First-principles data

crystal	space group	method	remark	result
ordered Ba2.5Sr0.5Au2	C2/m, monoclinic	r2SCAN	-	Ba 5p orbital occupancy per atom 6.0; centroid of the occupied Ba 5p PDOS (EF = 0) -14.54 eV; Au 5d orbital occupancy per atom 9.9; centroid of the occupied Au 5d PDOS (EF = 0) -4.83 eV
SrCa8Bi6	R-3, rhombohedral	HSE06	-	calculated smallest valence-to-conduction band separation at the same k-point 1.21 eV; calculated band gap with SOC 0.91 eV; calculated spin-orbit-corrected direct band-gap energy 0.91 eV
Sn2IF3	Cmcm, orthorhombic	r2SCAN	-	electron effective mass mn* (density of states) 0.91 m0; CB effective density of states at room temperature 2.2e+19 cm^-3; energy separation to the next conduction band 0.09 eV; hole effective mass mh* 0.79 m0; mh* (DOS) 0.80 m0; effective density of states in the valence band at room temperature 1.8e+19 cm^-3
La4Au3Ge	Pmm2, orthorhombic	r2SCAN	-	saturation magnetisation μ_0M_s 0.015 T; spin polarization P at the Fermi energy 2 %
TiCoCuAl	F-43m	revTPSS	-	heat of formation -0.41 eV atom⁻¹
amorphous As48Ge17S30Te5	-	r2SCAN	a learned potential made the glass	ε(0) 12.072
W2MoTe4Se2	P3m1	r²SCAN with spin–orbit coupling	The undoped crystal's own electrons and holes change the coefficient by 10 μV/K or more up to 10¹⁸ per cm³ at 300 K, up to 10¹⁹ at 600 K and up to 10²⁰ at 900 K, and the second set's often at heavier doping and lower temperature too. Those values, of which some even have their sign reversed, hang on the gap, and on giving electrons and holes the same relaxation time. r2SCAN usually makes a gap too narrow. HSE06 gives these bands a gap of 0.38 eV	a-axis Seebeck coefficient αa (undoped, T = 300 K) -87 uV/K; a-axis Seebeck coefficient αa (undoped, T = 600 K) -90 uV/K; a-axis Seebeck coefficient αa (undoped, T = 900 K) -98 uV/K
Ti8C4Bi	C2/m, monoclinic	r2SCAN	-	closest Ti–C contact distance 2.10 Å; closest Ti–Bi contact distance 3.13 Å